formula & space group & case & theory & remark & result & experimental value \\
\hline
wadsleyite (magnesium orthosilicate) & - & +1.2% biaxial strain in the (001) plane & M06-2X & - & calculated smallest direct gap 9.795 eV & unstrained Mg2SiO4 (forsterite, Pnma): band gap = 8.4 eV (single crystal) \\
Au$_3$Pd$_{12}$Rh & P4/mmm, #123 & - & r²SCAN & - & nearest neighbours (Pd–Pd) 2.74 Å; nearest neighbours (Rh–Pd) 2.74 Å; nearest neighbours (Pd–Au) 2.79 Å & - \\
PtBa$_8$N$_2$ & C2/m, #12 & - & r²SCAN+rVV10 & - & hydrostatic bulk modulus 7.4 GPa & - \\
AlAg$_4$Sc$_5$ & P4/mmm, #123 & +1.5% biaxial strain in the (100) plane & HSE06 & - & volume 20.3 Å³ per atom & - \\
ULi$_2$Rb$_3$Br$_9$ & P-3m1, #164 & - & r²SCAN+U & - & mean electron mass 7.40 electron masses & - \\
Hg$_2$Zn$_3$PbS$_5$Se & Cm, #8 & - & r²SCAN-L & doubtful & hole mass (harmonic mean over directions) 0.739 m_e & - \\
RhCrGeO$_6$ & P4$_2$nm, #102 & - & HSE06 & - & sizes of the largest moments within atomic spheres (Cr) 1.81 μB; sizes of the largest moments within atomic spheres (Rh) 0.53 μB; sizes of the largest moments within atomic spheres (O) 0.11 μB & - \\
Au$_4$Pd$_2$Ti & C2/m, #12 & - & WC & - & density of states within about 0.2 eV of the Fermi level 0.521 states/eV per atom & - \\
Sb$_2$SeCl & R-3m, #166 & - & r²SCAN+rVV10 & - & volume 30.0 Å³ per atom & - \\
a-BLaO$_3$ in contact with GaSb & - & - & r²SCAN with hybrid band edges & a learned potential made the glass; this method failed its lab check & electron barrier 3.051 eV; hole barrier 3.205 eV & - \\
Mg$_2$TlCsSb$_2$ & P-3m1, #164 & - & N12-SX & - & calculated smallest direct gap 0.885 eV & - \\
alpha-BaZn2As2 & Pnma & - & HSE06+SOC & - & undoped Seebeck coefficient with scattering by density of states (900 K) -176 μV/K & - \\
Cu$_2$K$_4$O$_3$ & P-1, #2 & temperature: 300 & Boltzmann equation in r²SCAN+U & - & mean lattice thermal conductivity in r2SCAN+U at 300 K 0.93 W/(m K); lattice thermal conductivity in its worst direction at 300 K by the Boltzmann equation in r2SCAN+U 0.69 W/(m K); ratio of the best direction's lattice thermal conductivity to the worst's at 300 K by the Boltzmann equation in r2SCAN+U 1.86; mean width of the phonons, as a share of their frequency, at 300 K by the Boltzmann equation in r2SCAN+U 5.68 %; share of the lattice thermal conductivity that is tunnelling between modes at 300 K by the Boltzmann equation in r2SCAN+U 38.63 % & - \\
lead palladium oxide & Imma, #74 & - & r²SCAN+SOC & The undoped crystal's own electrons and holes change the coefficient by 10 μV/K or more up to 10¹⁹ per cm³ at 300 K, up to 10²⁰ at 600 K and up to 10²⁰ at 900 K, and the second set's often at heavier doping and lower temperature too. Those values hang on the overlap, and on giving electrons and holes the same relaxation time. r2SCAN can close a real gap. HSE06 gives these bands a gap of 0.94 eV & undoped Seebeck coefficient with scattering by density of states (300 K) 90 μV/K; undoped Seebeck coefficient with scattering by density of states (600 K) 90 μV/K; undoped Seebeck coefficient with scattering by density of states (900 K) 84 μV/K & - \\
VNiInBr$_6$ & P312, #149 & - & r²SCAN & not the ground state & density of states within about 0.2 eV of the Fermi level 0.329 states/eV per atom; spin polarisation near the Fermi level 75.36 %; largest spin moment on one atom 2.431 μB & - \\
Y6ScMg5 & Immm & - & r²SCAN & - & mean Bader basin volume (Y) 24.2 Å³; mean Bader basin volume (Sc) 43.9 Å³; mean Bader basin volume (Mg) 29.4 Å³ & - \\
C$_{16}$H$_{11}$MnN$_4$O$_3$ & P-1, #2 & - & r²SCAN+rVV10 & - & mean Bader basin volume (Mn) 9.2 Å³; mean Bader basin volume (C) 10.0 Å³; mean Bader basin volume (O) 18.9 Å³; mean Bader basin volume (N) 13.9 Å³; mean Bader basin volume (H) 5.7 Å³ & - \\
FeNb$_2$ & I4/mcm, #140 & - & LDA & doubtful: it includes the strain energy of another functional's geometry & energy of formation -0.09 eV per atom & - \\
F-43m AlAs(110) on Cmm2 V2MoO8(010) & - & - & r²SCAN+rVV10 & - & shortest distance across 1.79 Å & - \\
Al$_2$Ga$_2$Au$_5$ & P-1, #2 & - & r²SCAN & - & mean Bader basin volume (Au) 23.2 Å³; mean Bader basin volume (Ga) 13.8 Å³; mean Bader basin volume (Al) 7.2 Å³ & - \\
InCuGeSe$_4$ & I-4, #82 & Se vacancy & r²SCAN+rVV10 with HSE06 band edges & - & transition level above valence band (+2/0) 0.11 eV; transition level below conduction band (+2/0) 1.63 eV; transition level above valence band (0/-1) 1.41 eV; transition level below conduction band (0/-1) 0.33 eV; transition level above valence band (-1/-2) 1.52 eV; transition level below conduction band (-1/-2) 0.22 eV & - \\
Nb$_2$MoCr$_2$N$_5$ & P1, #1 & - & GGA-PBEsol & - & density 7.907 g/cm³; mean distance to the nearest neighbour 2.037 Å; lattice constant a 5.203 Å; lattice constant b 5.984 Å; lattice constant c 6.688 Å; mean distance from the Mo site to its 6 nearest neighbours 2.173 Å & - \\
SnTi$_2$ZrS$_8$ & C2/m, #12 & - & PET-MAD-S 1.6 (machine-learned potential) & - & lowest optical phonon at the zone centre (negative if imaginary) 58.50 cm⁻¹ & - \\
zinc-blende InP & F-43m & N on P's site next to a vacancy of P & HSE06 & - & metastable transition level above valence band (+3/+2) 0.49 eV; metastable transition level below conduction band (+3/+2) 0.86 eV; metastable transition level above valence band (+2/+1) 0.12 eV; metastable transition level below conduction band (+2/+1) 1.23 eV; metastable transition level above valence band (+1/0) 1.08 eV; metastable transition level below conduction band (+1/0) 0.27 eV & - \\
Sr2Au & I4/mmm & - & SevenNet-l3i5 (machine-learned potential) & - & lowest optical phonon at the zone centre (negative if imaginary) 54.22 cm⁻¹ & - \\
C$_6$H$_4$Ag$_2$N$_4$ & P2$_1$/c, #14 & - & r²SCAN+rVV10 & - & electron mass within layers 1.6 m_e; electron density of states mass 2.6 m_e; effective density of conduction states at 300 K 1e+20 per cm³; distance to the next conduction band 0.19 eV; hole mass 2.9 m_e; hole mass within layers 2.1 m_e & - \\
SnIn$_3$Rb$_3$O$_8$ & R-3m, #166 & - & r²SCAN shifted to the HSE06 gap & - & refractive index at long wavelengths 1.83; electronic permittivity 3.34; refractive index at 589 nm 1.86; birefringence at long wavelengths 0.072; birefringence at 589 nm 0.078; Abbe number 32 & - \\
GaVO2(OH)2 & C2/m & temperature: 300 & r²SCAN+rVV10 & - & share of the heat-carrying phonons' scattering that is by four-phonon collisions at 300 K by the Boltzmann equation in r2SCAN 4.9 %; free path beyond which half of the heat is carried at 300 K by the Boltzmann equation in r2SCAN 99.6 nm & - \\
AgZnCsSe$_2$ & Cmme, #67 & - & GGA-PBEsol & - & volume 28.1 Å³ per atom & - \\
C$_{13}$H$_8$N$_4$O & P-1, #2 & - & r²SCAN+rVV10 & - & hole mass (at 21° from [110]) 3.1 m_e; hole mass (along [1−10]) 11 m_e & - \\
Y2NiPd & Pmc21 & - & r²SCAN & - & reflectance (450 nm) 50 %; reflectance (550 nm) 54 %; reflectance (633 nm) 55 %; reflectance (650 nm) 55 % & - \\
CrCu$_2$S$_4$ & P-42m, #111 & - & r²SCAN+rVV10 & - & highest phonon frequency 491 cm-1; highest longitudinal phonon frequency at gamma 491 cm-1; mean phonon frequency 249 cm-1; Debye temperature of the mean phonon frequency 477 K; widest phonon gap 86 cm-1; zero point energy 46.2 meV/atom & - \\